DFT results

compound; symmetry; case; functional; remark; result; experimental value
Co2AlSi; No. 225; ↑↓↑↓ spin stacking of (111) planes; GGA-PBEsol; -; "theoretical density 6.708 g cm⁻³; mean nearest-neighbour distance 2.405 Å"; -
Ni2B; No. 64; -; r2SCAN meta-GGA; -; "theoretical density 7.92 g cm⁻³; formation energy with respect to competing phases 60 meV per atom; cohesive energy 5.39 eV per atom; electronic DOS g(EF) 0.26 per eV per atom"; Ni2B (CuAl2 type, I4/mcm): density = 7.9 g/cm³
amorphous Hf0.18Ti0.07Te0.75O2; -; -; r²SCAN+rVV10; a learned potential made the glass; mass per unit volume 5.89 g cm⁻³; -
amorphous B22Fe63Si15; -; -; r2SCAN meta-GGA; a learned potential made the glass; "density (d) 6.730 g cm⁻³; mean coordination number 11.845; bond length (mean) 2.443 Å; formation energy -0.055 eV per atom"; -
Tc3O8; No. 123; -; r2SCAN meta-GGA; -; "theoretical density 4.34 g cm⁻³; formation energy with respect to competing phases 161 meV per atom; cohesive energy 5.14 eV per atom; electronic DOS g(EF) 0.27 per eV per atom"; -
alpha-TeO2; P41212; -; r2SCAN meta-GGA; -; "theoretical density 5.86 g cm⁻³; formation energy with respect to competing phases -63 meV per atom; cohesive energy 3.71 eV per atom"; density = 5.9 g/cm³, cohesive energy = 3.57 eV per atom (heats of formation)
amorphous Fe73Co15B12; -; -; r2SCAN meta-GGA; "a learned potential made the glass; some cells are partly ordered"; mass per unit volume 7.65 g cm⁻³; -
LiHgGaTe3; C2221; -; r²SCAN+rVV10; -; "theoretical density 5.88 g cm⁻³; formation energy with respect to competing phases 6 meV per atom; cohesive energy 2.68 eV per atom"; -
WNiP2; No. 11; without spin polarization; r²SCAN+rVV10; -; "theoretical density 9.40 g cm⁻³; cohesive energy 5.55 eV per atom; electronic DOS g(EF) 0.404 per eV per atom"; -
Cu2ZnGeTeSe3; No. 8; -; r²SCAN+rVV10; -; "theoretical density 5.74 g cm⁻³; formation energy with respect to competing phases 29 meV per atom; cohesive energy 3.42 eV per atom"; -
PbVO4; No. 15; -; r²SCAN+U; -; "theoretical density 5.50 g cm⁻³; formation energy with respect to competing phases 26 meV per atom"; -
amorphous Ge22Sn12Te66; -; -; r²SCAN+rVV10; a learned potential made the glass; "density (d) 5.681 g cm⁻³; Young's modulus of elasticity 24.158 GPa; mean coordination number 2.760; bond length (mean) 2.788 Å; formation energy -0.001 eV per atom"; -
LiBe2AlO4; P3m1; -; r2SCAN meta-GGA; -; "theoretical density 3.24 g cm⁻³; formation energy with respect to competing phases 26 meV per atom; cohesive energy 5.96 eV per atom"; -
SbSe2; No. 12; -; r²SCAN+rVV10; -; "theoretical density 5.64 g cm⁻³; formation energy with respect to competing phases -2 meV per atom; cohesive energy 2.98 eV per atom"; -
amorphous SiLaOxNy (Si:La = 53:47, O:N = 95:5); -; -; a learned potential; -; "mass per unit volume 4.469 g cm⁻³; number density 68.109 atoms/nm³; ⟨CN_cation⟩ 5.547"; -
GeSi2Te5; P21/c; -; r²SCAN+rVV10; -; "theoretical density 4.63 g cm⁻³; formation energy with respect to competing phases 29 meV per atom; cohesive energy 3.33 eV per atom"; -
chalcopyrite LiAlTe2; -; -; r2SCAN meta-GGA; -; "theoretical density 3.98 g cm⁻³; formation energy with respect to competing phases -57 meV per atom; cohesive energy 3.28 eV per atom"; -
zinc blende InN; -; -; r²SCAN+rVV10; -; "theoretical density 6.91 g cm⁻³; formation energy with respect to competing phases 13 meV per atom; cohesive energy 3.86 eV per atom; electronic DOS g(EF) 0.00 per eV per atom"; "density = 6.97 g/cm³ (cubic, X-ray); InN (wurtzite, P63mc): cohesive energy = 175 kcal/mol, or 3.79 eV per atom"
Cu3Ru3Ir2; No. 164; (2+2) SL; r2SCAN meta-GGA; -; "theoretical density 13.79 g cm⁻³; mean nearest-neighbour distance 2.588 Å; a 5.362 Å; c 8.493 Å; average distance between Ru and its 12 nearest neighbours 2.652 Å; average distance between Cu and its 12 nearest neighbours 2.653 Å"; -
amorphous SiMgOxNy (Si:Mg = 85:15, O:N = 50:50); -; -; r²SCAN+rVV10; a learned potential made the glass; mass per unit volume 2.77 g cm⁻³; -
amorphous Co59Ta20Fe15B6; -; -; r2SCAN meta-GGA; a learned potential made the glass; mass per unit volume 11.0 g cm⁻³; -
PbHg3CdZn4Sn3O16; P2; -; r2SCAN meta-GGA; -; "theoretical density 8.08 g cm⁻³; formation energy with respect to competing phases 97 meV per atom; cohesive energy 3.60 eV per atom"; -
Zr8CuB15; No. 187; without spin polarization; r2SCAN meta-GGA; -; "theoretical density 6.20 g cm⁻³; cohesive energy 6.87 eV per atom; electronic DOS g(EF) 0.194 per eV per atom"; -
amorphous Co84Zr16; -; -; r2SCAN meta-GGA; "a learned potential made the glass; some cells are partly ordered"; mass per unit volume 8.43 g cm⁻³; -
amorphous Ge29Ga8As7S31.9Te24.1; -; -; a learned potential; -; "mass per unit volume 4.267 g cm⁻³; number density 35.279 atoms/nm³; mean coordination number 2.877"; -
Pt2BiSb; No. 187; -; r²SCAN+rVV10; -; "theoretical density 13.79 g cm⁻³; formation energy with respect to competing phases 26 meV per atom; cohesive energy 4.73 eV per atom; electronic DOS g(EF) 0.46 per eV per atom"; -
TiFePd2; No. 139; -; r2SCAN meta-GGA; doubtful; "theoretical density 9.160 g cm⁻³; mean nearest-neighbour distance 2.724 Å; a 3.867 Å; c 7.675 Å; average nearest-neighbor distance at the 12-coordinate Pd site 2.727 Å"; -
Al3AsSe2S; No. 8; -; r²SCAN+rVV10; -; "theoretical density 3.47 g cm⁻³; formation energy with respect to competing phases 21 meV per atom; cohesive energy 4.18 eV per atom"; -
amorphous HfLuOxNy (Hf:Lu = 60:40, O:N = 50:50); -; -; r²SCAN+rVV10; a learned potential made the glass; mass per unit volume 9.80 g cm⁻³; -
Li3TlGa2O6; No. 7; -; r²SCAN+rVV10; -; "theoretical density 5.59 g cm⁻³; formation energy with respect to competing phases 20 meV per atom; cohesive energy 4.45 eV per atom"; -
Co5SiP2; No. 164; -; r²SCAN+rVV10; -; "theoretical density 7.14 g cm⁻³; formation energy with respect to competing phases 257 meV per atom; cohesive energy 4.83 eV per atom; electronic DOS g(EF) 0.46 per eV per atom"; -
EuNi2Ga3; No. 191; -; r2SCAN meta-GGA; -; "theoretical density 8.23 g cm⁻³; formation energy with respect to competing phases 75 meV per atom; cohesive energy 3.81 eV per atom; electronic DOS g(EF) 0.85 per eV per atom"; -